{"formula": "hexagonal InGaO3", "sg": "P63/mmc", "case": "wavelength: 280", "xc": "HSE06 with independent particles, at long wavelengths", "static refractive index (HSE06, independent-particle approximation)": 1.90, "Δn(ω→0) (IPA on HSE06 bands)": 0.024}